chalcopyrite CdSiP$_2$ by DFT-r2SCAN → specific heat capacity at 300 K 0.422 J/g·K
CdZnS$_2$ (Pmc2$_1$) by DFT-r2SCAN → specific heat capacity at 300 K 0.380 J/g·K
GdTa7O19 (P-6c2) by DFT-r2SCAN → specific heat capacity at 300 K 0.295 J/g·K
Mo$_3$S$_4$ (R$\bar{3}$) by DFT-r2SCAN → specific heat capacity at 300 K 0.390 J/g·K